Zn4B6O13 [I-43m], C on O's site, site 2a at 0 0 0, in the growth that favours it most / r2SCAN with HSE06 band edges / midgap formation energy 3.54 eV
alpha-Al2O3 [R-3c], Rh on Al's site, in the growth that favours it most / r2SCAN with HSE06 band edges (remark: further charges may be stable) / midgap formation energy 0.81 eV
orthorhombic LaScO3 [No. 62], La-on-Sc antisite (LaSc), growth conditions giving the lowest defect formation energy / r2SCAN with HSE06 band edges / midgap formation energy 1.77 eV
rhombohedral TlBiS2 [No. 166], S-on-Bi antisite (SBi), growth conditions giving the lowest defect formation energy / r2SCAN+rVV10 with HSE06 band edges / midgap formation energy 1.15 eV